Simulation summary

crystal  space group  theory  vibrational contribution to the entropy at 50 K [J/(mol K)]  vibrational contribution to the entropy at 100 K [J/(mol K)]  vibrational contribution to the entropy at 200 K [J/(mol K)]  vibrational contribution to the entropy at 298 K [J/(mol K)]  vibrational contribution to the entropy at 600 K [J/(mol K)]  vibrational contribution to the entropy at 1000 K [J/(mol K)]
Na3CrCl6  P-31c  r²SCAN+U  41  119  251  342  510  636
scandium(III) selenide (Sc2Se3)  P2_1/m  r²SCAN+rVV10  16.5  56.0  122.5  167.5  252.0  315.0
Sr2O(CN2)  R-3m  r2SCAN meta-GGA  12.0  41.4  98.4  141.6  228.0  298.2
C13H14Cl2CoN2  Imm2  r²SCAN+rVV10  45  115  230  333  608  893
Ba2ScHO3  I4mm  r2SCAN meta-GGA  16.8  53.2  117.6  168.7  275.1  360.5
MgFeO3  R-3  r²SCAN+U  2.0  11.5  44.5  77.5  152.0  212.5
Sr4SnS5  I4  r²SCAN+rVV10  41  126  264  356  525  651
Ga2TeS2  I4_1md  r²SCAN+rVV10  24.5  61.0  121.0  164.5  247.0  309.5
LaTa7O19  P-6c2  r2SCAN meta-GGA  46  140  351  532  932  1256
KTlBr4  Pnna  r²SCAN+rVV10  82.8  159.0  253.2  310.8  414.0  490.2
V2SiO4  Fd-3m  r²SCAN+U  2.1  14.0  55.3  96.6  194.6  277.2
CuGeS3  P2_1/m  r²SCAN+rVV10  17.5  50.5  107.5  149.5  231.5  294.0
CrB-type HfAl  Cmcm  r2SCAN meta-GGA  6.4  20.4  44.6  61.8  95.0  120.0
NdAg2Ge2  I4/mmm  r2SCAN meta-GGA  30.5  84.0  158.0  205.5  291.0  354.5
NiRuSe4  P2_1/c  r2SCAN meta-GGA  10.8  51.0  127.8  181.2  282.0  358.2
SrB2S4  P2_1/c  r2SCAN meta-GGA  14.7  45.5  104.3  153.3  258.3  343.0
CuIn2S4  I-4  r2SCAN meta-GGA  37.1  90.3  177.1  238.7  354.9  443.1
tantalum arsenide (TaAs)  I4_1md  r2SCAN meta-GGA  4.2  17.8  43.2  61.0  94.6  119.8
MnPd2  Pnma  r2SCAN meta-GGA  9.6  35.4  77.4  105.3  156.3  194.1
MoO2Cl2·H2O  Pmn2_1  r²SCAN+rVV10  23.2  60.8  129.6  182.4  290.4  378.4
Cs3LaY2S6  C2/m  r²SCAN+rVV10  66  172  335  445  648  800
Cu2NiMn3O8  R-3m  r²SCAN+U  11  52  157  252  465  636
BiCdSe2Br  Pnma  r²SCAN+rVV10  44.0  102.0  178.5  226.5  312.5  376.0
LaFeSi  P4/nmm  r2SCAN meta-GGA  11.7  35.4  73.8  100.5  150.6  188.4
TaNiS5  Cmcm  r²SCAN+rVV10  12.6  45.5  119.7  177.8  291.9  379.4
CaPtAs  I4_1md  r2SCAN meta-GGA  17.4  46.5  89.7  117.6  168.9  206.7
C4H9CuNO3  P2_1/c  r²SCAN+rVV10  20  58  130  191  344  500
MgVSi2O6  C2/c  r²SCAN+U  5  25  84  141  276  393
lanthanum hypophosphite (La(H2PO2)3)  P-1  r2SCAN meta-GGA  24  77  174  248  422  586
ordered ZnTe0.5Se0.5  R3m  r²SCAN+rVV10  11.4  30.0  58.4  77.0  111.0  136.4
Ni(O2)2F2  Pca21  r²SCAN+rVV10  26.6  70.0  142.8  196.0  301.0  384.3
Mg3BiSb  P3m1  r²SCAN+rVV10  32.0  78.5  148.0  194.5  279.0  342.5